| formula | theory | remark | inverse interface capacitance 1/Ci (ions frozen) [m²/F] | extra SiO₂-equivalent thickness with electronic screening only [Å] |
|---|---|---|---|---|
| Fm-3m ZrO2(111) on monolayer WS2 | r²SCAN+rVV10 | an idealized interface; this method failed its lab check | 10.3 | 3.6 |
| cubic C(111)/bcc W(111) interface | r²SCAN+rVV10 | an idealized interface; this method failed its lab check | -4.9 | -1.7 |